Computed values

- tetragonal La8Ge5S (No. 82): r2SCAN bulk modulus −V(∂P/∂V) 53.4 GPa
- triclinic C10H11NTe (No. 2): r²SCAN+rVV10 ⟨q_Bader⟩(C) -0.01 e, ⟨q_Bader⟩(N) -1.28 e, ⟨q_Bader⟩(Te) 0.76 e
- orthorhombic Na2CoFeF8 (sodium cobalt iron fluoride) (No. 65): r²SCAN+U average Bader volume of Na 7.8 Å³, average Bader volume of Co 7.7 Å³, average Bader volume of Fe 7.6 Å³, average Bader volume of F 15.2 Å³
- triclinic Pu2BrCl8 (No. 2): r²SCAN+rVV10 Vzz(Br) 48.1 ×10²¹ V/m², (Vxx − Vyy)/Vzz at the Br site 0.75, absolute value of eQV_zz/h at the bromine nucleus 359 MHz, highest Br NQR frequency 196 MHz
- tetragonal Pb4CoCuAg2N2 (No. 139): r2SCAN DOS near EF (about ±0.2 eV) 0.431 states/eV per atom
- hexagonal YCu5(10-10)/tetragonal tin dioxide (100) stack: r²SCAN+rVV10 (remark: this method failed a lab check: work of separation) interface separation energy 3.41 J/m2
- Ru-1212 (Sr2GdCu2RuO8) (No. 127), at 300 kelvin: r2SCAN third-order anharmonic force in classically sampled thermal configurations as a percent of the harmonic force 18, percentage of the inverse lifetime of heat-carrying phonons due to four-phonon collisions 13, coherence contribution to lattice thermal conductivity in percent 18
- amorphous Fe–Co–Hf (68 at.% Fe, 22 at.% Co and 10 at.% Hf): r2SCAN (remark: a learned potential made the glass) material density 9.011 g/cm^3, per-atom formation energy 0.032 eV/atom
- tetragonal CdGa2Se4 (cadmium gallium selenide) (No. 111): r2SCAN lowest optical-branch frequency at the BZ center (negative for an imaginary mode) 59.63 cm^-1, orientationally averaged electronic relative permittivity εr,∞ 6.584, mean long-wavelength refractive index 2.566 [expt.: CdGa2Se4 (I-4): electronic permittivity = 6.2 (along c)]
- monoclinic AgIBr2 (No. 12): r²SCAN + spin-orbit coupling valence-band spin splitting 0.00 meV, spin-splitting parameter α of the valence band 0.00 eV Å, conduction-band spin splitting 0.00 meV, CB spin-splitting coefficient α 0.00 eV Å
- triclinic Ag2W2O7 (silver tungsten oxide) (No. 2), native Ag interstitial, host decomposition products as atomic reservoirs: r²SCAN with HSE06 band edges (remark: further charges may be stable) defect formation energy at mid-gap 0.91 eV
- Co2Ir3 (R-3m): r2SCAN 3d orbital population per Co atom (occupied states) 7.7, centroid of the occupied Co 3d PDOS (EF = 0) -2.72 eV, 5d orbital population per Ir atom (occupied states) 7.9, centroid of the occupied Ir 5d PDOS (EF = 0) -3.78 eV
- Pt3AuBe2 (P4/mmm): r2SCAN D(EF) with spin-orbit interaction 0.25 per eV per atom
- orthorhombic GeP3 (No. 25): r2SCAN 4s orbital population per Ge atom (occupied states) 1.5, centroid of the occupied Ge 4s PDOS (EF = 0) -8.52 eV, 4p orbital population per Ge atom (occupied states) 2.4, centroid of the occupied Ge 4p PDOS (EF = 0) -4.98 eV, 3p orbital population per P atom (occupied states) 3.3, centroid of the occupied P 3p PDOS (EF = 0) -4.73 eV
- cubic Ba2MnTaS6 (barium manganese tantalum sulfide) (No. 225): r2SCAN magnitude of the spin contribution to the manganese magnetic moment in the presence of SOC 3.83 Bohr magnetons
- P63/mmc Ru(0001) on F-43m AlAs(111)A: r²SCAN+rVV10 (remark: this method failed a lab check: work of separation) interface separation energy 2.33 J/m2
- tetragonal Sc2CrAgC (scandium chromium silver carbide) (No. 123): r2SCAN interband contribution to ε2 at 0.5 eV 31, interband contribution to ε2 at 0.75 eV 25, interband contribution to ε2 at 1 eV 21, interband contribution to ε2 at 1.25 eV 19, interband contribution to ε2 at 1.5 eV 18, interband contribution to ε2 at 2 eV 13
- 1T-TiS2 (No. 164): r²SCAN+rVV10 3d orbital population per Ti atom (occupied states) 2.6, 3p orbital population per S atom (occupied states) 4.5, S 3p-band center vs. VBM (occupied states) -3.02 eV
- Ba2AgRuO6 (Pmmn): r2SCAN magnetic moment per atom 0.00 μ_B/atom
- monoclinic PbZnInBr5 (lead zinc indium bromide) (No. 15): r²SCAN+rVV10 energy above the hull (EAH) 58 meV/atom, energy of cohesion 2.76 eV/atom, D_calc 4.75 g/cm^3, formation energy E_f calculated with spin–orbit coupling (SOC) -0.867 eV/atom
- orthorhombic TiTe5 (titanium telluride) (No. 63): r²SCAN+rVV10 (remark: only rough, in a semimetal) ratio of the two largest principal plasma energies (smaller/larger) 0.94
- monoclinic Mg3TiO5 (magnesium titanium oxide) (No. 15): r2SCAN theoretical energy band gap 3.55 eV
- C12H24Cl2CuMn2N4O8 (P-1): HSE06 theoretical minimum direct band gap 3.32 eV
- Gd2GeO5 (C2/c), at 600 K: r2SCAN third-order anharmonic force in classically sampled thermal configurations as a percent of the harmonic force 22, percentage of the inverse lifetime of heat-carrying phonons due to four-phonon collisions 20, coherence contribution to lattice thermal conductivity in percent 37
- Ba2Sm2Fe4O11 (Cmmm): r²SCAN+U (remark: 4f levels left out) energy above the hull (EAH) 19 meV/atom, D_calc 6.74 g/cm^3, net magnetisation without the 4f contribution 0.00 μB per formula unit
- tetragonal La-Ag-In compound La12AgIn3 (No. 123): r2SCAN ⟨q_Bader⟩(La) 0.56 e, ⟨q_Bader⟩(Ag) -1.53 e, ⟨q_Bader⟩(In) -1.72 e
- Sr2Pt3O8 (C2/m), electrons: HSE06 + spin-orbit coupling Seebeck coefficient S at T = 300 K and doping concentration 1e+18 cm⁻³ -668 μV K⁻¹, Seebeck coefficient S at T = 300 K and doping concentration 1e+19 cm⁻³ -470 μV K⁻¹, Seebeck coefficient S at T = 300 K and doping concentration 1e+20 cm⁻³ -274 μV K⁻¹, Seebeck coefficient S at T = 300 K and doping concentration 1e+21 cm⁻³ -96 μV K⁻¹
- orthorhombic Hg3CdSe4 (mercury cadmium selenide) (No. 31), (110) slab: r²SCAN+rVV10 surface energy σ 0.27 J/m2
- amorphous selenium: r²SCAN+rVV10 (remark: a learned potential made the glass) material density 4.17 g/cm^3
- ScHfRhCu (F-43m): r2SCAN real part of the relative permittivity at 633 nm -1.0, imaginary part of the dielectric constant at a wavelength of 633 nm 8.6
- tetragonal Y-Mg compound Y2Mg (No. 123): r2SCAN TCW 49 K
- monolayer germanium selenide stacked on monolayer gallium telluride: HSE06 with r²SCAN's spin-orbit shift theoretical energy gap of GaTe 2.11 eV, theoretical energy gap of GeSe 1.82 eV